CuAu₄Zn₂Ge (R3̄m, no. 166)
functional: r2SCAN meta-GGA
calculated density: 13.6 g/cm3

rock-salt SrSe (Fm-3m)
functional: AFQMC on cohesion (against r2SCAN)
cohesive energy correction ΔE_coh from AFQMC: -0.02 eV per atom

RhGa₂Al₆ (P6̄2m, no. 189)
functional: r2SCAN meta-GGA
unscreened Drude plasma energy: 6.85 eV
lowest principal unscreened plasma frequency: 5.21 eV
lowest-energy plasmon: 16.65 eV
negative of the ratio of the real to the imaginary part of the permittivity at 633 nm: 0.04
solar absorptance α_s (opaque): 30 %
T_lum (film thickness 10 nm): 8 %

Ba2PtSn (P21/m)
functional: r2SCAN meta-GGA
worst-axis resistivity scaling figure of merit ρ_0 × λ: 886 ×10⁻¹⁶ Ω m²